Calculated properties

[r2SCAN] Sc4C3 in I-43d: volume of the unit cell (Z = 4) = 373.8 Å³
[rVV10] ordered VSe1.75S0.25 in P3m1: volume of the unit cell (12 atoms) = 246.0 Å³
[r2SCAN] Pt2YbSi2 in I4/mmm: volume of the unit cell = 170.9 Å³, number of atoms in the cell = 10
[r²SCAN+rVV10] mu-Fe6Ta7: volume of the unit cell (hexagonal axes) = 571.7 Å³, number of atoms in the cell = 39, volume per atom = 14.66 Å³
[PBE0] BeAg2SnTe3Se in P1: volume of the unit cell = 229.5 Å³, number of formula units Z = 1
[HSE12s] Ga4Rh2Sc in R-3m: volume of the unit cell (hexagonal axes, Z = 3) = 332.6 Å³
[r2SCAN] AlCdCuTe3 in Cc: volume of the unit cell = 713.5 Å³, number of formula units Z = 4
[HSE06] ordered In0.5Al0.5Se in C2/m: volume of the unit cell = 475.4 Å³, number of atoms in the cell = 16
[r2SCAN] Hf29InN40 in Cm: volume of the unit cell = 1842 Å³, number of formula units Z = 2, volume per atom = 13.16 Å³
[HSE06] Ag4SrSb2 in R-3m: volume of the unit cell (hexagonal axes) = 499.4 Å³, number of formula units Z = 3
[vdW-DF-cx] ReK2H9 in P-62m: volume of the unit cell = 427.3 Å³, number of formula units Z = 3
[PBEsol] Pb2ZrSnO6 in P4mm: volume of the unit cell (Z = 1) = 140.6 Å³, volume per atom = 14.06 Å³
[r2SCAN] Al3Cd3Ag7TiB4 in P3m1: volume of the unit cell (Z = 1) = 266.4 Å³
[PET-OMat-S (machine-learned potential)] Al2Nb3Ti3C4 in P3m1: volume of the unit cell = 159.3 Å³, number of atoms in the cell = 12, volume per atom = 13.27 Å³
[r2SCAN] NiPdAs in P4/nmm: volume of the unit cell (6 atoms) = 84.42 Å³
[PET-MAD-S 1.6 (machine-learned potential)] ordered Ga0.25Al0.75P0.25As0.75 in Amm2: volume of the unit cell (16 atoms) = 356.6 Å³